We ran DFT-r2SCAN on ZnY$_3$C (No. 63) and found that its share of sunlight that a flat surface absorbs is 51 %, its plasmonic quality −ε1/ε2 at 532 nm is 0.00, its reflectance at 532 nm is 40 %, its transmittance of daylight through a film 10 nm thick is 42 %, its contrast of the reflectance between polarisations at 532 nm is 12 points and its ratio of the second-greatest to the greatest of the three principal plasma energies is 0.83.

We ran DFT-r2SCAN on ordered SrMg$_{0.75}$Hg$_{0.25}$ (No. 229) and found that its share of sunlight that a flat surface absorbs is 34 %, its plasmonic quality −ε1/ε2 at 555 nm is 0.47, its reflectance at 555 nm is 58 %, its transmittance of daylight through a film 10 nm thick is 37 % and its contrast of the reflectance between polarisations at 555 nm is 0 points.

When Hf6Cu8Be15 (Fm-3m) is calculated with DFT-r2SCAN, the share of sunlight that a flat surface absorbs is 41 %, the plasmonic quality −ε1/ε2 at 633 nm is 0.00, the reflectance at 633 nm is 57 %, the transmittance of daylight through a film 10 nm thick is 20 %, the contrast of the reflectance between polarisations at 633 nm is 0 points and the ratio of the second-greatest to the greatest of the three principal plasma energies is 1.

We ran r2SCAN+rVV10 on Sn$_5$Cs (No. 191) and found that its share of sunlight that a flat surface absorbs is 32 %, its plasmonic quality −ε1/ε2 at 633 nm is 1.43, its reflectance at 633 nm is 68 %, its transmittance of daylight through a film 10 nm thick is 45 %, its contrast of the reflectance between polarisations at 633 nm is 52 points and its ratio of the second-greatest to the greatest of the three principal plasma energies is 1.